First-principles data

1. TiN/AlAs(110): r2SCAN interfacial energy 1.94 J/m2
2. HoFeO3 (space group No. 62), for T = 600 K: r2SCAN+U median mean free path of heat carriers 20 nm, median velocity of the phonons responsible for heat conduction 2.8 km s⁻¹, median τ of heat-carrying phonons 6.4 ps